Crystal & Symmetry & Functional & Result \\
\hline
cadmium (Cd) & Fm-3m & r²SCAN & volume of the conventional unit cell 87.53 Å³; number of atoms in the cell 4 \\
ordered CoSe$_{0.5}$S$_{0.5}$ & P-3m1 & MACE-MPA-0 (machine-learned potential) & conventional cell volume 220.5 Å³; number of atoms in the cell 16; volume per atom 13.78 Å³ \\